First-principles data

compound; symmetry; theory; result
tetragonal O₈Sn₃Zr; P-42₁m; r2SCAN; "cell volume V 589.9 Å³; number of formula units Z 4"
zinc-blende GeSi; -; r2SCAN; "volume of the unit cell 171.2 Å³; number of formula units Z 4"